compound & space group & functional & result \\
\hline
trigonal Nb$_{10}$Si$_{6}$C & #162 & r2SCAN & Δa/a (%) per 1% ΔV/V 0.31; per cent change in c-axis length for a unit-cell volume change of 1 per cent 0.38 \\
orthorhombic CuAl & #51 & r2SCAN & Δa/a (%) per 1% ΔV/V 0.41; relative change in lattice constant b (%) for a volume expansion of 1% 0.24; per cent change in c-axis length for a unit-cell volume change of 1 per cent 0.35 \\
orthorhombic LaSb$_{3}$O$_{9}$ & #63 & r2SCAN & Δa/a (%) per 1% ΔV/V 0.35; relative change in lattice constant b (%) for a volume expansion of 1% 0.36; per cent change in c-axis length for a unit-cell volume change of 1 per cent 0.29 \\
orthorhombic Ge$_{2}$Te$_{2}$Se & #36 & r2SCAN+rVV10 & Δa/a (%) per 1% ΔV/V 0.27; relative change in lattice constant b (%) for a volume expansion of 1% 0.37; per cent change in c-axis length for a unit-cell volume change of 1 per cent 0.36 \\
La4NiO8 & Cmmm & r2SCAN+U & Δa/a (%) per 1% ΔV/V 0.32; relative change in lattice constant b (%) for a volume expansion of 1% 0.31; per cent change in c-axis length for a unit-cell volume change of 1 per cent 0.36 \\
tetragonal CuZn$_{2}$InSe$_{4}$ & #121 & r2SCAN & Δa/a (%) per 1% ΔV/V 0.34; per cent change in c-axis length for a unit-cell volume change of 1 per cent 0.32 \\
hexagonal HoCuIn & #189 & r2SCAN & Δa/a (%) per 1% ΔV/V 0.30; per cent change in c-axis length for a unit-cell volume change of 1 per cent 0.39 \\
hexagonal Ho$_{6}$MnTe$_{2}$ & #189 & r2SCAN+rVV10 & Δa/a (%) per 1% ΔV/V 0.28; per cent change in c-axis length for a unit-cell volume change of 1 per cent 0.44 \\
monoclinic CuCo(PO$_{4}$)$_{2}$ & #11 & r2SCAN+U & Δa/a (%) per 1% ΔV/V 0.56; relative change in lattice constant b (%) for a volume expansion of 1% 0.13; per cent change in c-axis length for a unit-cell volume change of 1 per cent 0.35 \\
delafossite AgScO$_{2}$ & #166 & r2SCAN & Δa/a (%) per 1% ΔV/V 0.41; per cent change in c-axis length for a unit-cell volume change of 1 per cent 0.18 \\
hexagonal Ca$_{3}$(BO$_{3}$)As & #194 & r2SCAN & Δa/a (%) per 1% ΔV/V 0.25; per cent change in c-axis length for a unit-cell volume change of 1 per cent 0.50 \\